Computed values

Task: estimate the r2SCAN+rVV10 result for B2 nickel monoaluminide [Pm-3m].
Answer: cell volume V (Z = 1) 23.29 Å³

Q: What does DFT (PBEsol) give for orthorhombic HfGe2SiO8 [Immm]?
A: The cell volume is 236.1 Å³ and the number of atoms in the cell is 24.

Task: estimate the r2SCAN+rVV10 result for Ga2AlNP2 [Imm2].
Answer: volume of the unit cell 198.7 Å³ and number of atoms in the cell 12

Task: estimate the DFT (LDA) result for monoclinic Ca2PbI6 [C2/m].
Answer: unit-cell volume 688.9 Å³, number of formula units Z 2 and volume per atom 38.27 Å³

Q: What does DFT (PBE) give for hexagonal boron nitride [P-6m2]?
A: The conventional cell volume is 11.90 Å³ and the number of atoms in the cell is 2.

Q: What does DFT (LDA) give for TlScO2 [R-3m]?
A: The cell volume V (hexagonal axes) is 166.4 Å³, the number of formula units Z is 3 and the volume per atom is 13.87 Å³.

Q: What does BEEF-vdW give for orthorhombic TaWN2 [Cmc21]?
A: The unit cell volume (16 atoms) is 171.0 Å³.

Task: estimate the DFT (PBEsol) result for tetragonal In2PAs [P-4m2].
Answer: volume of the conventional unit cell 107.1 Å³, number of formula units Z 1 and volume per atom 26.77 Å³